Formula & Space group & Method & Result \\
\hline
L12 Ni₃Pt & - & MEAM (force field) & volume of the conventional unit cell 47.83 Å³; number of atoms in the cell 4; volume per atom 11.96 Å³ \\
CoIrNi2Si8 & C2/m & PET-OMat-S (machine-learned potential) & volume of the conventional unit cell (24 atoms) 329.8 Å³; volume per atom 13.74 Å³ \\
C₆CaFe₃Y₂ & Amm2 & DFT (r2SCAN) & volume of the conventional unit cell (Z = 2) 299.5 Å³; volume per atom 12.48 Å³ \\
Y2SiI & P-3m1 & DFT (r2SCAN) & volume of the conventional unit cell 117.5 Å³; number of formula units Z 1 \\
Al₂Sn₄Sr₃ & C2/m & DFT (PBEsol) & volume of the conventional unit cell 515.8 Å³; number of formula units Z 2; volume per atom 28.66 Å³ \\
Au₂Ni & I4/mmm & DFT (r2SCAN) & volume of the conventional unit cell 90.86 Å³; number of atoms in the cell 6; volume per atom 15.14 Å³ \\
CsAuZnTeSe & C2/m & PET-MAD-S 1.6 (machine-learned potential) & volume of the conventional unit cell 643.6 Å³; number of formula units Z 4; volume per atom 32.18 Å³ \\
LaSe2 & Pma2 & DFT (PBEsol) & volume of the conventional unit cell (12 atoms) 300.0 Å³ \\
Cu2YMnSe4 & I-42m & DFT (r2SCAN) & volume of the conventional unit cell (16 atoms) 390.0 Å³ \\
Ba₂O₆SbV & Fm-3m & r²SCAN-L & volume of the conventional unit cell 533.5 Å³; number of formula units Z 4 \\
PRuSe & P2₁/c & DFT (PBEsol) & volume of the conventional unit cell (12 atoms) 192.5 Å³ \\
O₆SnTiZn₂ & R3 & SevenNet-0 (machine-learned potential) & volume of the conventional unit cell (hexagonal axes) 339.5 Å³; number of formula units Z 3; volume per atom 11.32 Å³ \\
AlAs₂InSn₄ & P-6m2 & DFT (PBEsol) & volume of the conventional unit cell 197.7 Å³; number of atoms in the cell 8 \\
Al₃CuSc₃Si₂ & P-62m & DFT (r2SCAN) & volume of the conventional unit cell 150.5 Å³; number of atoms in the cell 9 \\
NbO₆ScTi & P4₂nm & DFT (r2SCAN) & volume of the conventional unit cell (Z = 2) 204.3 Å³ \\
Mo₃NbTaTi & P2₁/m & PET-MAD-S 1.6 (machine-learned potential) & volume of the conventional unit cell (12 atoms) 199.7 Å³ \\